DFT results

compound & space group & functional & wavelength (dip in reflectance) [nm] & reflectance (dip in reflectance) [%] \\
\hline
Al$_2$Cu$_4$MnTi & No. 123 & r2SCAN & 530 & 45 \\